DFT results

Q: What does PET-OMAD-S (machine-learned potential) give for intermetallic IrRh2Al3 (space group Cmmm)?
A: The unit cell volume (Z = 2) is 158.2 Å³ and the volume per atom is 13.18 Å³.

Task: estimate the HSE06 result for KTlCu4Nb2S8 (space group Pm).
Answer: unit cell volume 395.3 Å³ and number of formula units Z 1